DFT results

DFT-r2SCAN gives CrEuTeO₆ (P3̄1c, #163) a rms displacement along one axis at 0 K (Eu) of 0.033 Å, a rms displacement along one axis at 0 K (Cr) of 0.037 Å, a rms displacement along one axis at 0 K (Te) of 0.029 Å and a rms displacement along one axis at 0 K (O) of 0.055 Å. r2SCAN+rVV10 predicts that Mn₈CaS₁₆ (P3̄m1, #164) has a rms displacement along one axis at 0 K (Ca) of 0.055 Å, a rms displacement along one axis at 0 K (Mn) of 0.043 Å and a rms displacement along one axis at 0 K (S) of 0.052 Å. r2SCAN+rVV10 gives Bi₂Ni (C2/m, #12) a rms displacement along one axis at 0 K (Ni) of 0.047 Å and a rms displacement along one axis at 0 K (Bi) of 0.036 Å. DFT-r2SCAN predicts that TiMgAg₂S₄ (I4̄, #82) has a rms displacement along one axis at 0 K (Ag) of 0.057 Å, a rms displacement along one axis at 0 K (Mg) of 0.064 Å, a rms displacement along one axis at 0 K (Ti) of 0.047 Å and a rms displacement along one axis at 0 K (S) of 0.058 Å. DFT-r2SCAN predicts that Hf₃MgN₄ (Pm3̄m, #221) has a rms displacement along one axis at 0 K (Mg) of 0.048 Å, a rms displacement along one axis at 0 K (Hf) of 0.026 Å and a rms displacement along one axis at 0 K (N) of 0.050 Å. DFT-r2SCAN gives RuO2 (Pa-3) a rms displacement along one axis at 0 K (Ru) of 0.028 Å and a rms displacement along one axis at 0 K (O) of 0.048 Å. DFT-r2SCAN predicts that D019 Co₃W (P6₃/mmc, #194) has a rms displacement along one axis at 0 K (W) of 0.027 Å and a rms displacement along one axis at 0 K (Co) of 0.036 Å. DFT-r2SCAN predicts that PrSbO₄ (P2₁/c, #14) has a rms displacement along one axis at 0 K (Pr) of 0.033 Å, a rms displacement along one axis at 0 K (Sb) of 0.028 Å and a rms displacement along one axis at 0 K (O) of 0.056 Å. DFT-r2SCAN gives NiMg₂H₄ (C2/c, #15) a rms displacement along one axis at 0 K (Mg) of 0.061 Å, a rms displacement along one axis at 0 K (Ni) of 0.043 Å and a rms displacement along one axis at 0 K (H) of 0.148 Å. r2SCAN+U+rVV10 gives CdI2-type VI2 (P-3m1) a rms displacement along one axis at 0 K (V) of 0.048 Å and a rms displacement along one axis at 0 K (I) of 0.042 Å. DFT-r2SCAN predicts that Nb₃CuO₈ (P2₁/c, #14) has a rms displacement along one axis at 0 K (Cu) of 0.052 Å, a rms displacement along one axis at 0 K (Nb) of 0.034 Å and a rms displacement along one axis at 0 K (O) of 0.056 Å. r2SCAN+rVV10 predicts that Ba3Se2S (C2/c) has a rms displacement along one axis at 0 K (Ba) of 0.040 Å, a rms displacement along one axis at 0 K (Se) of 0.046 Å and a rms displacement along one axis at 0 K (S) of 0.058 Å. r2SCAN+U predicts that NbCo₃Ba₄O₁₂ (P1, #1) has a rms displacement along one axis at 0 K (Ba) of 0.035 Å, a rms displacement along one axis at 0 K (Co) of 0.034 Å, a rms displacement along one axis at 0 K (Nb) of 0.031 Å and a rms displacement along one axis at 0 K (O) of 0.056 Å. r2SCAN+rVV10 gives Ba₄Te₃Se (Cmmm, #65) a rms displacement along one axis at 0 K (Ba) of 0.041 Å, a rms displacement along one axis at 0 K (Te) of 0.042 Å and a rms displacement along one axis at 0 K (Se) of 0.049 Å. DFT-r2SCAN predicts that La₃Si₆N₁₁ (P4bm, #100) has a rms displacement along one axis at 0 K (La) of 0.032 Å, a rms displacement along one axis at 0 K (Si) of 0.038 Å and a rms displacement along one axis at 0 K (N) of 0.052 Å. DFT-r2SCAN predicts that CuHo₃GeS₇ (P6₃, #173) has a rms displacement along one axis at 0 K (Ho) of 0.036 Å, a rms displacement along one axis at 0 K (Cu) of 0.050 Å, a rms displacement along one axis at 0 K (Ge) of 0.039 Å and a rms displacement along one axis at 0 K (S) of 0.050 Å. DFT-r2SCAN predicts that CuCaP (P6₃/mmc, #194) has a rms displacement along one axis at 0 K (Ca) of 0.050 Å, a rms displacement along one axis at 0 K (Cu) of 0.045 Å and a rms displacement along one axis at 0 K (P) of 0.050 Å. DFT-r2SCAN predicts that La₂GeS₅ (P2₁/c, #14) has a rms displacement along one axis at 0 K (La) of 0.038 Å, a rms displacement along one axis at 0 K (Ge) of 0.041 Å and a rms displacement along one axis at 0 K (S) of 0.054 Å. DFT-r2SCAN predicts that Mg2CoCr3S8 (R-3m) has a rms displacement along one axis at 0 K (Mg) of 0.056 Å, a rms displacement along one axis at 0 K (Co) of 0.039 Å, a rms displacement along one axis at 0 K (Cr) of 0.041 Å and a rms displacement along one axis at 0 K (S) of 0.048 Å. DFT-r2SCAN gives WHoO₄Cl (C2/m, #12) a rms displacement along one axis at 0 K (Ho) of 0.032 Å, a rms displacement along one axis at 0 K (W) of 0.030 Å, a rms displacement along one axis at 0 K (O) of 0.064 Å and a rms displacement along one axis at 0 K (Cl) of 0.061 Å. r2SCAN+rVV10 gives RhInF₆ (C2/m, #12) a rms displacement along one axis at 0 K (In) of 0.039 Å, a rms displacement along one axis at 0 K (Rh) of 0.034 Å and a rms displacement along one axis at 0 K (F) of 0.065 Å. DFT-r2SCAN gives A-type Lu2O3 (P-3m1) a rms displacement along one axis at 0 K (Lu) of 0.030 Å and a rms displacement along one axis at 0 K (O) of 0.056 Å. r2SCAN+rVV10 gives CuI (P-3m1) a rms displacement along one axis at 0 K (Cu) of 0.059 Å and a rms displacement along one axis at 0 K (I) of 0.044 Å. r2SCAN+rVV10 gives PdBr₂ (C2/c, #15) a rms displacement along one axis at 0 K (Pd) of 0.044 Å and a rms displacement along one axis at 0 K (Br) of 0.051 Å.